Simulation summary

InGa3Se4 in P3m1, carriers: holes
functional: full matrix elements in PBEsol, on HSE06's bands
hole mobility calculated with full matrix elements: 99 cm² V⁻¹ s⁻¹

ottemannite Sn2S3 in Pnma
functional: full matrix elements in PBEsol, on HSE06's bands
hole mobility calculated with full matrix elements: 34 cm² V⁻¹ s⁻¹

MgAl2SiN4 in I-42m
functional: full matrix elements in PBEsol, on HSE06's bands
hole mobility calculated with full matrix elements: 11 cm² V⁻¹ s⁻¹